W₃PbRb₂O₁₂ [#166] / r²SCAN shifted to the HSE06 gap / refractive index perpendicular to the c axis at 589 nm 2.24 / refractive index nc at 589 nm 2.28
Ag₂SrGeSe₂S₂ [#5] / r²SCAN shifted to the HSE06 gap / refractive index at 589 nm nearly normal to the bc plane 2.57 / refractive index at 589 nm at 9° to the c axis 2.82 / RI at 589 nm (along b) 2.86
lanthanum gallate [#140] / r²SCAN shifted to the HSE06 gap / refractive index perpendicular to the c axis at 589 nm 2.10 / refractive index nc at 589 nm 2.16
UAgK₂Cl₈ [#10] / r²SCAN+U shifted to the HSE06 gap / refractive index at 589 nm at 42° to the c axis 1.70 / RI at 589 nm (vibration direction 48° from a) 1.77 / RI at 589 nm (along b) 2.63
LiRbO [#62] / r²SCAN shifted to the HSE06 gap / n (E ∥ a, λ = 589 nm) 1.72 / RI at 589 nm (along b) 1.67 / refractive index nc at 589 nm 1.79
HgSO₄·3H₂O [#9] / r²SCAN+rVV10 shifted to the HSE06 gap / RI at 589 nm (vibration direction 18° from a) 1.64 / RI at 589 nm (along b) 1.65 / refractive index at 589 nm at 21° to the c axis 1.66
CaSnO3 [Cmcm] / r²SCAN shifted to the HSE06 gap / n (E ∥ a, λ = 589 nm) 1.99 / RI at 589 nm (along b) 1.96 / refractive index nc at 589 nm 1.92
MnCdH₂F₈ [#12] / r²SCAN+U+rVV10 shifted to the HSE06 gap / RI at 589 nm (along b) 1.52 / RI at 589 nm (vibration direction 6° from a) 1.57 / n(589 nm) nearly ⊥ ab 1.63
WGaBaO₅ [#15] / r²SCAN+U shifted to the HSE06 gap / refractive index nc at 589 nm 1.21 / RI at 589 nm (along b) 2.16 / n(589 nm) for E ⊥ bc 2.17
C₄H₁₂Cl₉NW₃ [#164] / r²SCAN+rVV10 shifted to the HSE06 gap / refractive index perpendicular to the c axis at 589 nm 2.26 / refractive index nc at 589 nm 2.24
CsSc(SeO3)2 [Pnma] / r²SCAN shifted to the HSE06 gap / n (E ∥ a, λ = 589 nm) 1.84 / RI at 589 nm (along b) 1.87 / refractive index nc at 589 nm 1.74
AgRb₃S₂ [#167] / r²SCAN+rVV10 shifted to the HSE06 gap / refractive index perpendicular to the c axis at 589 nm 1.87 / refractive index nc at 589 nm 2.09
C13H10N4S [C2/c] / r²SCAN+rVV10 shifted to the HSE06 gap / refractive index nc at 589 nm 1.71 / RI at 589 nm (along b) 2.11 / n(589 nm) for E ⊥ bc 2.23
IrCoCuO₆ [#159] / r²SCAN+U shifted to the HSE06 gap / refractive index perpendicular to the c axis at 589 nm 3.52 / refractive index nc at 589 nm 4.87
Bi₂MgSrBa [#36] / r²SCAN shifted to the HSE06 gap+SOC / n (E ∥ a, λ = 589 nm) 3.97 / RI at 589 nm (along b) 3.77 / refractive index nc at 589 nm 4.05
PaYN₂Te [#107] / r²SCAN shifted to the HSE06 gap+SOC / refractive index perpendicular to the c axis at 589 nm 3.81 / refractive index nc at 589 nm 3.33